DFT results

Task: estimate the r²SCAN result for monoclinic NpMg2K3S6 [#12].
Answer: electron density-of-states effective mass 8.2 mₑ, conduction band effective density of states N_c at 300 K 5.9e+20 cm^-3, spacing of the two lowest conduction bands in the spin channel of the CBM 0.05 eV, hole effective mass 12 mₑ, hole DOS effective mass 8.1 mₑ and N_V (300 K) 5.8e+20 cm^-3

Q: What does r²SCAN give for BiInO3 [R3c] (remark: signs depend on the cell's orientation)?
A: The linear electrooptic coefficient r13 (ionic term) is 9.37 pm/V, the linear electrooptic coefficient r51 (ionic term) is 9.26 pm/V, the linear electrooptic coefficient r33 (ionic term) is 8.86 pm/V and the linear electrooptic coefficient r22 (ionic term) is 5.15 pm/V.

Task: estimate the r2SCAN+U result for triclinic Cu2CaLiCl6 [#2].
Answer: VBM offset between the two spin channels 0.49 eV and absolute difference between majority- and minority-spin CBM energies 4.09 eV

Task: estimate the r²SCAN result for orthorhombic Al4BaO7 [#62].
Answer: heat of formation -3.31 eV/atom

Q: What does r²SCAN give for tetragonal rubidium tetrachlorochromate(II) (Rb2CrCl4) [#139]?
A: The average chromium spin moment with its induced spin polarisation included is 3.99 μB.

Task: estimate the r²SCAN result for trigonal W6ZrLi8N12 [#162].
Answer: V/N 9.3 Å3/atom

Q: What does r2SCAN+rVV10 give for K2S3 [Cmc21]?
A: The switching energy barrier ΔE (upper limit) is 229 meV atom⁻¹, the polar double-well depth (upper bound) is 109 meV atom⁻¹ and the E_nonpolar − E_polar is 229 meV atom⁻¹.

Q: What does r²SCAN give for NiPdPt6 [P4/mmm]?
A: The closest Ni–Pt contact distance is 2.70 Å, the shortest Pt–Pt distance is 2.70 Å and the closest Pd–Pt contact distance is 2.76 Å.

Q: What does r²SCAN give for RbK(BH4)2 [R-3m]?
A: The effective mass of electrons is 0.63 mₑ.

Task: estimate the r²SCAN result for MgZr2N [R3m].
Answer: zz component of the Mg electric-field-gradient tensor in its principal axis system -2.19 ×10²¹ V/m², electric field gradient asymmetry η at the magnesium nucleus 0.00, unsigned quadrupole coupling constant (QCC) of Mg 10.5 MHz, max. NQR freq. (Mg) 3.15 MHz, zz component of the N electric-field-gradient tensor in its principal axis system -0.29 ×10²¹ V/m² and electric field gradient asymmetry η at the nitrogen nucleus 0.00

Task: estimate the r²SCAN result for the (103) face of tetragonal AgMg2Sc2 [#139] (terminated by a half layer of Ag over Sc).
Answer: E_surf 1.18 J m⁻²

Q: What does strained cells' stresses (r2SCAN+rVV10) give for orthorhombic SnZrTe3 [#62]?
A: The longitudinal modulus C_L as entered in AMSET is 42 GPa.

Q: What does r2SCAN+rVV10 give for monoclinic C6H10O5 [#5]?
A: The C46 is 0.0 GPa.

Q: What does r²SCAN give for tetragonal Cu8Mn [#139]?
A: The maximum atomic magnetic moment μ_max is 3.91 μB, the μ_0M is 0.00 T, the unsigned degree of spin polarisation at E_F is 0.00 % and the energy of the lowest non-ferromagnetic order relative to the ferromagnetic state is -28 meV per magnetic atom.

Task: estimate the r²SCAN result for cubic TiOs2Ge [#225].
Answer: V/N 14.1 Å3/atom

Task: estimate the SevenNet-l3i5+D3(BJ) (machine-learned potential) result for tetragonal copper nitroprusside (CuFeC5N6O).
Answer: wavenumber of the lowest-lying optical phonon at the Brillouin zone centre (negative if imaginary) -102.7 cm⁻¹